DFT results

| Formula | Space group | Functional | Lowest optical phonon at the zone centre (negative if imaginary) [cm⁻¹] |
|---|---|---|---|
| ordered SrSe₀.₂₅S₀.₅Te₀.₂₅ | Pmmm, orthorhombic | PET-MAD-S 1.6 (machine-learned potential) | 60.90 |
| SrRhNiGa2 | I-4m2 | HSE06 | 114.7 |